Computed values

Task: estimate the r2SCAN+rVV10 result for Y8GeAs3Te4 [R-3m].
Answer: unscreened free-electron (Drude) plasma energy 3.84 eV, lowest of the three principal unscreened plasma energies 3.21 eV, lowest-energy plasmon 16.03 eV, solar energy absorption of an opaque layer 63 %, T_lum (film thickness 10 nm) 52 % and spectral extent of optical hyperbolicity 0.22 eV

Task: estimate the r²SCAN result for TmZn12 [I4/mmm].
Answer: d_NN(Zn–Zn) 2.54 Å and minimum thulium–zinc bond distance d_min 3.08 Å

Q: What does r2SCAN with HSE06 band edges give for V_{Zn} in Zn3TeS2 [Cc] (site 4a at 0.04 0.24 0.5, in the growth that favours it most)?
A: The ΔE_f(q = +2) with the Fermi energy at the VBM is 1.83 eV, the ΔE_f(q = +1) with the Fermi energy at the VBM is 2.75 eV, the ΔE_f(q = 0) with the Fermi energy at the VBM is 2.46 eV, the ΔE_f(q = -1) with the Fermi energy at the VBM is 2.58 eV and the ΔE_f(q = -2) with the Fermi energy at the VBM is 3.65 eV.

Q: What does r²SCAN give for Hf2AlB6 [P6/mmm]?
A: The formation energy per atom is -0.66 eV atom⁻¹.

Q: What does r2SCAN+U give for KFe3(CO3)4 [C2]?
A: The energy separation to the next valence band of the same spin is 0.00 eV.

Task: estimate the r2SCAN+rVV10 result for a ZnSe2 (100)/KN3 (001) junction.
Answer: work of separation per unit area 0.44 J/m2, shortest interatomic distance across the interface 2.24 Å and potential step due to the interface dipole 0.53 eV

Task: estimate the HSE06+SOC result for holes in Sr4N2S [Cmcm].
Answer: 600 K Seebeck coefficient when doped to 1e+18 carriers per cubic centimeter 650 μV/K, 600 K Seebeck coefficient when doped to 1e+19 carriers per cubic centimeter 452 μV/K, 600 K Seebeck coefficient when doped to 1e+20 carriers per cubic centimeter 260 μV/K and 600 K Seebeck coefficient when doped to 1e+21 carriers per cubic centimeter 108 μV/K

Task: estimate the r²SCAN result for SrTaO3 [Pnma].
Answer: minimum tantalum–oxygen bond distance d_min 2.02 Å and minimum strontium–oxygen bond distance d_min 2.69 Å

Task: estimate the r2SCAN with HSE06 band edges result for N_{O} in BaAu2O4 [I41/a] (in equilibrium with the phases into which the crystal would decompose).
Answer: formation energy with the Fermi level at midgap 3.49 eV

Task: estimate the GGA-PBEsol result for GaVS4 [Pnc2].
Answer: formation energy per atom -0.58 eV atom⁻¹

Task: estimate the r2SCAN+rVV10 result for CaAu2GeSe4 [I222].
Answer: mean Ca Bader volume 15.5 Å3, mean Au Bader volume 27.4 Å3, mean Ge Bader volume 15.2 Å3 and mean Se Bader volume 30.1 Å3

Task: estimate the r²SCAN result for LaYB12 [Fm-3m].
Answer: mean atoms-in-molecules (AIM) charge on La 1.76 e, mean atoms-in-molecules (AIM) charge on Y 1.93 e and mean atoms-in-molecules (AIM) charge on B -0.31 e